| Crystal | Space group | System | Theory | Remark | Result | experimental value |
|---|---|---|---|---|---|---|
| Sc₃AgGa₅ | P-62m, no. 189 | - | r2SCAN | - | B0 93 GPa | - |
| BaAu₂SnS₄ | C222₁, no. 20 | electrons | r²SCAN with spin–orbit coupling | The undoped crystal's own electrons and holes change the coefficient by 10 μV/K or more up to 10¹⁸ per cm³ at 900 K, and the second set's often at heavier doping and lower temperature too. Those values hang on the gap, and on giving electrons and holes the same relaxation time. r2SCAN usually makes a gap too narrow. HSE06 gives these bands a gap of 1.40 eV | Seebeck coefficient (1e+18 cm⁻³ doping, 900 K) -515 μV/K; Seebeck coefficient (1e+19 cm⁻³ doping, 900 K) -341 μV/K; Seebeck coefficient (1e+20 cm⁻³ doping, 900 K) -166 μV/K; Seebeck coefficient (1e+21 cm⁻³ doping, 900 K) -58 μV/K | - |
| Pd₆Bi₅AsSb₂ | P1, no. 1 | distant pair | HSE06 | - | N(E) within ~0.4 eV of EF 0.387 states/eV per atom | - |
| CoGaGe | P2₁/m, no. 11 | (2 0 -1) face, NM calculation | r2SCAN | - | work function φ 4.76 eV | - |
| TeF₄ | P2₁2₁2₁, no. 19 | - | r²SCAN+rVV10 | - | E above hull 0.0 meV/atom; cohesive energy of the solid 3.48 eV atom⁻¹; crystallographic density Dx 4.78 g/cm3; energy of formation including the spin-orbit interaction -2.257 eV atom⁻¹ | density = 4.21 g/cm³ (orthorhombic, single crystal, from lattice constants, X-ray diffraction), formation enthalpy = -1032.2 kJ/mol (298 K) |
| LaCuO3 | R-3c | +1% biaxial strain in the (0001) plane, other dimensions held | AM05 | - | calculated band-gap energy 0.00 eV | - |
| NaZnAsO₄ | I-4, no. 82 | +2% [100] uniaxial strain, lateral dimensions fixed | HSE06+BSE | - | binding energy Eb of the lowest-energy direct exciton 0.779 eV; EX (lowest bright state) 4.427 eV; BSE refractive index at 589 nm 1.776 | - |
| CrCo7 | Fm-3m | - | PBEsol | doubtful | N(E) within ~0.4 eV of EF 1.317 states/eV per atom; spin polarization near the Fermi level -37.84 %; largest local spin magnetic moment μ_spin 1.607 μB | - |